DFT results

Co₄NiPdY₆ (I4/mmm), [100] axis strained uniaxially by +1.2% by DFT-PBEsol => lowest zone-center optical phonon frequency (negative if imaginary) 63.20 cm⁻¹